First-principles data

formula; space group; method; result
monoclinic iron chromium vanadium oxide (FeCrV₄O₁₂); C2, No. 5; r2SCAN+U; "average on-site IFC (Fe) 213 N/m; average on-site IFC (Cr) 339 N/m; average on-site IFC (V) 607 N/m; average on-site IFC (O) 240 N/m"
trigonal barium calcium magnesium germanide (BaCaMg₂Ge₂); P3̄m1, No. 164; r2SCAN meta-GGA; "average on-site IFC (Ba) 50 N/m; average on-site IFC (Ca) 74 N/m; average on-site IFC (Mg) 74 N/m; average on-site IFC (Ge) 72 N/m"
hexagonal lanthanum zinc nitride (LaZn₃N₃); P6₃/mmc, No. 194; r2SCAN meta-GGA; "average on-site IFC (La) 199 N/m; average on-site IFC (Zn) 123 N/m; average on-site IFC (N) 160 N/m"
γ-TaON; -; r2SCAN meta-GGA; "average on-site IFC (Ta) 451 N/m; average on-site IFC (O) 221 N/m; average on-site IFC (N) 301 N/m"
YAgCr2O8; I-4m2; r2SCAN meta-GGA; "average on-site IFC (Ag) 66 N/m; average on-site IFC (Y) 172 N/m; average on-site IFC (Cr) 954 N/m; average on-site IFC (O) 252 N/m"
triclinic Sr₃Ge₂B₆O₁₆; P1̄, No. 2; r2SCAN meta-GGA; "average on-site IFC (Sr) 107 N/m; average on-site IFC (Ge) 627 N/m; average on-site IFC (B) 534 N/m; average on-site IFC (O) 357 N/m"
trigonal BaSbAsO₆; P312, No. 149; r2SCAN meta-GGA; "average on-site IFC (Ba) 90 N/m; average on-site IFC (Sb) 617 N/m; average on-site IFC (As) 544 N/m; average on-site IFC (O) 245 N/m"
trigonal barium iridium oxide (BaIr₂O₆); P3̄1m, No. 162; r2SCAN meta-GGA; "average on-site IFC (Ba) 62 N/m; average on-site IFC (Ir) 663 N/m; average on-site IFC (O) 210 N/m"